DFT results

Formula  Space group  Functional  Result
EuRhSi  P4/nmm  SevenNet-0 (machine-learned potential)  unit cell volume (6 atoms) 126.0 Å³; volume per atom 21.00 Å³
Ir2Pd2GeSi3  Pm, no. 6  PBE  unit-cell volume 122.3 Å³; number of formula units Z 1
LiCuO2  C2/m  r2SCAN+rVV10  conventional cell volume (8 atoms) 73.04 Å³
YICl  P21/m, no. 11  r2SCAN+rVV10  unit cell volume 195.8 Å³; number of formula units Z 2
fcc nickel  -  r2SCAN  unit-cell volume (4 atoms) 42.08 Å³
tetragonal bismuth oxyiodide  -  vdW-DF-cx  conventional cell volume 145.4 Å³; number of formula units Z 2
zirconium diiodide  R3m, no. 160  vdW-DF3-opt2  conventional cell volume (hexagonal axes) 272.1 Å³; number of formula units Z 3
AuCu2  P-3m1, no. 164  EAM (force field)  volume of the unit cell 41.83 Å³; number of formula units Z 1; volume per atom 13.94 Å³
β-mercury sulfide  F-43m, no. 216  r2SCAN  conventional cell volume (8 atoms) 208.3 Å³
ZnCdAl2I8  P1, no. 1  LDA  unit cell volume 397.3 Å³; number of formula units Z 1; volume per atom 33.11 Å³
La4Ga9Ge  Amm2, no. 38  r2SCAN  unit-cell volume (28 atoms) 625.0 Å³
BaCaTh2O6  P-3m1  r2SCAN  unit cell volume 166.2 Å³; number of formula units Z 1
lanthanum fluoride  Pnma, no. 62  r2SCAN  unit cell volume 228.8 Å³; number of atoms in the cell 16
PdPtOCl2  C2/c, no. 15  HSE06  unit-cell volume (Z = 4) 411.4 Å³
hexagonal Pd2Ge  -  PBE  volume of the conventional unit cell (Z = 3) 138.7 Å³; volume per atom 15.41 Å³
CaMgPtO4  Pnma, no. 62  r2SCAN  conventional cell volume (Z = 4) 313.9 Å³; volume per atom 11.21 Å³
Pt3TiNi2Al9  R3, no. 146  SevenNet-l3i5 (machine-learned potential)  unit cell volume (hexagonal axes, 45 atoms) 711.4 Å³
CuSnO2  P4mm, no. 99  rev-vdW-DF2  volume of the conventional unit cell 62.09 Å³; number of atoms in the cell 4
Cu3Re2O10  P-1, no. 2  r2SCAN+U+rVV10  conventional cell volume 208.9 Å³; number of formula units Z 1
IrMn2Al3  P4/mmm, no. 123  SevenNet-0 (machine-learned potential)  unit-cell volume (6 atoms) 78.67 Å³
Mg2O  P-3m1, no. 164  r2SCAN  volume of the unit cell 80.10 Å³; number of formula units Z 2; volume per atom 13.35 Å³
Ta2TiWC2  P3m1, no. 156  MS-B86bl  unit cell volume (Z = 1) 79.16 Å³
Tb6PdNi12Cd4  Im-3m  PBE  cell volume V (Z = 2) 787.5 Å³
Hg2Zn3S4Se  R3m, no. 160  PET-MAD-S 1.6 (machine-learned potential)  cell volume (hexagonal axes, 30 atoms) 680.9 Å³